Calculated properties

Crystal & Space group & System & Functional & Remark & Result \\
\hline
tetragonal MoZrN & P4/nmm & at 12 GPa & GGA-PBEsol & - & lowest Γ-point phonon frequency excluding acoustic modes (imaginary reported as negative) 140.0 cm⁻¹ \\
MgCdSSe & P3m1 & -1% biaxial strain in the (0001) plane & r²SCAN & - & lowest Γ-point phonon frequency excluding acoustic modes (imaginary reported as negative) 57.14 cm⁻¹; direction-averaged lattice contribution to the thermal conductivity at 300 K 9.581 W/m-K; κ$_{lat}$ ⊥ c at 300 K 10.65 W/m-K; c-axis phonon thermal conductivity κ$_{ph}$ at T = 300 K 7.451 W/m-K; isotopically pure lattice thermal conductivity κ$_{pure}$ at 300 K, averaged over x, y and z 9.928 W/m-K \\
HfS & I41md & -2% biaxial strain in the (001) plane & r²SCAN & - & lowest Γ-point phonon frequency excluding acoustic modes (imaginary reported as negative) 127.8 cm⁻¹ \\
tetragonal ordered K$_{0.5}$Cs$_{0.5}$AlSi & P4mm & - & MACE-MPA-0 (machine-learned potential) & - & lowest Γ-point phonon frequency excluding acoustic modes (imaginary reported as negative) 68.18 cm⁻¹ \\
rhombohedral CdCePO & R$\bar{3}$m & - & MACE-MPA-0 (machine-learned potential) & - & lowest Γ-point phonon frequency excluding acoustic modes (imaginary reported as negative) 60.74 cm⁻¹ \\
SnZn4Se5 & I-4m2 & - & r²SCAN & doubtful: two programs disagree under PBEsol & lowest Γ-point phonon frequency excluding acoustic modes (imaginary reported as negative) -31.27 cm⁻¹ \\
CuAu-ordered AlCuSe$_2$ & - & +1.6% uniaxial strain along [110] & r2SCAN+D3(BJ) & - & lowest Γ-point phonon frequency excluding acoustic modes (imaginary reported as negative) 49.79 cm⁻¹ \\
Y3Ga2InN6 & C2/m & - & GGA-PBEsol & - & lowest Γ-point phonon frequency excluding acoustic modes (imaginary reported as negative) -302.9 cm⁻¹ \\